Simulation summary

At the DFT (PBEsol) level, K4CoP2 (R-3m) shows a unit cell volume (hexagonal axes) of 678.7 Å³, a number of atoms in the cell of 21 and a volume per atom of 32.32 Å³. At the r2SCAN meta-GGA level, Ba₂ScGaO₅ (Cmcm, no. 63) shows a conventional cell volume of 551.9 Å³ and a number of formula units Z of 4.